{"compound": "TiNdSbO₆", "space_group": "#2", "method": "HSEsol", "remark": "4f moments left out", "total spin moment per formula unit [μB]": 0.00}
{"compound": "YCeCu₂Se₄", "space_group": "#12", "method": "PBEsol", "remark": "doubtful: the smearing may have much effect on the result; another spin order may be lower", "net moment [μB/formula unit]": 0.98}
{"compound": "ZnNi₂Co", "space_group": "#123", "method": "r2SCAN", "total magnetic moment [μB per formula unit]": 2.79}
{"compound": "ReC", "space_group": "P-6m2", "method": "PBE", "magnetic moment [μB per formula unit]": 0.00}
{"compound": "Cu₄YBa₂O₈", "space_group": "#65", "method": "HSEsol", "net magnetic moment [μB/formula unit]": 1.00}
{"compound": "Cu2Si2O5", "space_group": "C2", "method": "r2SCAN", "magnetic moment per formula unit [μB]": 0.00}
{"compound": "Hf2TiV2Se10", "space_group": "P-3m1", "method": "LDA", "remark": "another spin order may be lower", "magnetic moment [μB/formula unit]": 1.62}
{"compound": "Ca2CoSi2O7", "space_group": "P-421m", "method": "r2SCAN", "magnetic moment per formula unit [μB]": 0.00}
{"compound": "IrRhMnSi", "space_group": "#216", "method": "PBEsol", "magnetic moment per formula unit [μB]": 4.81}
{"compound": "beta-GaO₂H", "method": "r2SCAN+rVV10", "net magnetic moment [μB/formula unit]": 0.00}
{"compound": "BeRu₃Si₂", "space_group": "#139", "method": "r2SCAN", "net magnetisation [μB per formula unit]": 0.00}
{"compound": "Lu2Co3O7", "space_group": "Pnnm", "method": "r2SCAN", "remark": "the magnetic order is undecided", "net moment per formula unit [μB]": 0.00}
{"compound": "Ta₂GeSi₃", "space_group": "#99", "method": "r2SCAN", "magnetic moment [μB per formula unit]": 0.00}
{"compound": "ErAsSe", "space_group": "Pnma", "method": "r2SCAN+rVV10", "remark": "4f moments left out", "total magnetic moment [μB/formula unit]": 0.00}
{"compound": "SnPt₂K", "space_group": "#194", "method": "r2SCAN", "net magnetisation [μB per formula unit]": 0.00}
{"compound": "AlCr₅", "space_group": "#123", "method": "LAK", "remark": "doubtful; another spin order may be lower", "magnetic moment [μB per formula unit]": 2.94}